Calculated properties

compound & symmetry & case & theory & result \\
\hline
MgHfZnGa & Pmmm & - & MACE-MPA-0 (machine-learned potential) & frequency of the lowest Γ-point optical mode (negative values denote imaginary frequencies) 104.7 1/cm \\
Ba4SrTe5 & R-3m & +2.4% uniaxial strain along [0001] & PBEsol & frequency of the lowest Γ-point optical mode (negative values denote imaginary frequencies) 34.87 1/cm \\
Ba4SbBr5 & C2/m & - & PBEsol & frequency of the lowest Γ-point optical mode (negative values denote imaginary frequencies) 19.20 1/cm; average ε$_∞$ 4.443; long-wavelength index of refraction (isotropic average) 2.108 \\
cubic Ti-Fe-Co-In compound TiFeCoIn & #216 & - & MACE-MPA-0 (machine-learned potential) & frequency of the lowest Γ-point optical mode (negative values denote imaginary frequencies) 193.9 1/cm \\
SrZn2CdGa & I4mm & - & PET-MAD-S 1.6 (machine-learned potential) & frequency of the lowest Γ-point optical mode (negative values denote imaginary frequencies) 48.97 1/cm \\
delafossite ScCuO$_2$ & #166 & biaxially strained by +1% in the (11$\bar{2}$0) plane & HSE06 & frequency of the lowest Γ-point optical mode (negative values denote imaginary frequencies) 139.5 1/cm \\
monoclinic KO$_2$Cl & #15 & - & PBEsol & frequency of the lowest Γ-point optical mode (negative values denote imaginary frequencies) 23.18 1/cm; average ε$_∞$ 2.325; long-wavelength index of refraction (isotropic average) 1.525 \\
orthorhombic Mg-Y compound Mg$_5$Y & #65 & shear strain of +2.4% between the [001] and [100] directions & r2SCAN & frequency of the lowest Γ-point optical mode (negative values denote imaginary frequencies) 139.2 1/cm \\
L12 FePd3 & Pm-3m & - & HSEsol & frequency of the lowest Γ-point optical mode (negative values denote imaginary frequencies) 139.1 1/cm \\
tetragonal V-Ni compound VNi & #141 & - & SevenNet-0 (machine-learned potential) & frequency of the lowest Γ-point optical mode (negative values denote imaginary frequencies) 146.1 1/cm \\
TlInCl3 & R3 & +1.5% biaxial strain in the (0001) plane & PBEsol & frequency of the lowest Γ-point optical mode (negative values denote imaginary frequencies) 30.26 1/cm; average ε$_∞$ 4.253; long-wavelength index of refraction (isotropic average) 2.062 \\
orthorhombic CdPb$_4$SeTe$_4$ & #44 & - & SG4 & frequency of the lowest Γ-point optical mode (negative values denote imaginary frequencies) 19.16 1/cm \\
Ga5As4Sb & R3m & - & PET-OMAD-S (machine-learned potential) & frequency of the lowest Γ-point optical mode (negative values denote imaginary frequencies) 37.09 1/cm \\
rhombohedral cesium rubidium aluminum fluoride (Cs$_2$RbAlF$_6$) & #148 & same cell size and shape as Cs$_2$RbRhF$_6$ & PBEsol & frequency of the lowest Γ-point optical mode (negative values denote imaginary frequencies) 33.21 1/cm; average ε$_∞$ 2.224; long-wavelength index of refraction (isotropic average) 1.491; linear birefringence (e-ray index minus o-ray index) 0.001 \\
Lu3O4Br & P4/mmm & on the lattice of La3O4Br & PBEsol & frequency of the lowest Γ-point optical mode (negative values denote imaginary frequencies) -60.51 1/cm; average ε$_∞$ 4.237; long-wavelength index of refraction (isotropic average) 2.058; linear birefringence (e-ray index minus o-ray index) -0.192 \\
orthorhombic Re-Ir compound ReIr$_5$ & #65 & +3% biaxial strain parallel to (001), zero out-of-plane strain & PET-OMAD-S (machine-learned potential) & frequency of the lowest Γ-point optical mode (negative values denote imaginary frequencies) 59.56 1/cm \\
trigonal hafnium titanium tin carbide (HfTi$_2$SnC$_4$) & #156 & - & PET-OMat-S (machine-learned potential) & frequency of the lowest Γ-point optical mode (negative values denote imaginary frequencies) 71.01 1/cm; average lattice thermal conductivity at room temperature 33.13 W/m·K; lattice thermal conductivity κ$_⊥$ (normal to c) at room temperature 42.99 W/m·K; c-axis lattice thermal conductivity at room temperature 13.42 W/m·K; direction-averaged lattice contribution to the thermal conductivity at room temperature with every element isotopically pure 35.86 W/m·K \\
CdY2Ag & P4/mmm & on the lattice of MgY2Ag & HSE06 & frequency of the lowest Γ-point optical mode (negative values denote imaginary frequencies) 70.95 1/cm \\
trigonal In$_4$PAsSb$_2$ & #156 & - & PET-OMat-S (machine-learned potential) & frequency of the lowest Γ-point optical mode (negative values denote imaginary frequencies) 23.92 1/cm; average lattice thermal conductivity at room temperature 6.657 W/m·K; lattice thermal conductivity κ$_⊥$ (normal to c) at room temperature 7.073 W/m·K; c-axis lattice thermal conductivity at room temperature 5.823 W/m·K; direction-averaged lattice contribution to the thermal conductivity at room temperature with every element isotopically pure 6.676 W/m·K \\
rhombohedral AlGeTe$_2$ & #166 & same cell size and shape as InGeTe$_2$ & HSE06 & frequency of the lowest Γ-point optical mode (negative values denote imaginary frequencies) -72.39 1/cm \\
orthorhombic Ti-Rh-Cu compound Ti$_4$RhCu & #65 & - & HSE06 & frequency of the lowest Γ-point optical mode (negative values denote imaginary frequencies) 131.0 1/cm \\
rhombohedral Al$_2$NP & #160 & biaxially strained by -3% in the (0001) plane & PBEsol & frequency of the lowest Γ-point optical mode (negative values denote imaginary frequencies) 144.3 1/cm \\
orthorhombic La$_3$Y$_3$Li$_3$Mg$_2$Al & #44 & - & r2SCAN & frequency of the lowest Γ-point optical mode (negative values denote imaginary frequencies) 46.73 1/cm \\
tetragonal Sr-Ca-Al compound SrCaAl & #129 & - & PBEsol & frequency of the lowest Γ-point optical mode (negative values denote imaginary frequencies) 75.33 1/cm \\
27R-silicon carbide & - & ε_[1$\bar{1}$00] = -3%, uniaxial & PBEsol & frequency of the lowest Γ-point optical mode (negative values denote imaginary frequencies) 96.08 1/cm \\
orthorhombic Ta-Ti-Mo compound TaTi$_3$Mo$_4$ & #25 & - & PBEsol & frequency of the lowest Γ-point optical mode (negative values denote imaginary frequencies) 96.81 1/cm \\
tetragonal scandium tantalate & #119 & ε_[001] = -0.75%, uniaxial & LDA & frequency of the lowest Γ-point optical mode (negative values denote imaginary frequencies) 112.3 1/cm \\
tetragonal SbAlPAs & #115 & - & PBEsol & frequency of the lowest Γ-point optical mode (negative values denote imaginary frequencies) -82.10 1/cm \\
monoclinic CdHg$_5$Se$_2$Te$_4$ & #8 & under 2 GPa & r2SCAN & frequency of the lowest Γ-point optical mode (negative values denote imaginary frequencies) 12.84 1/cm \\
rhombohedral Ba-Pd-Li compound BaPdLi$_2$ & #166 & - & PBEsol & frequency of the lowest Γ-point optical mode (negative values denote imaginary frequencies) -38.43 1/cm \\
monoclinic hafnium molybdenum tin sulfide (HfMoSn$_2$S$_8$) & #12 & - & PET-OMat-S (machine-learned potential) & frequency of the lowest Γ-point optical mode (negative values denote imaginary frequencies) -25.74 1/cm \\
tetragonal magnesium bismuth oxide (MgBi$_2$O$_6$) & #136 & - & r2SCAN & frequency of the lowest Γ-point optical mode (negative values denote imaginary frequencies) 65.24 1/cm \\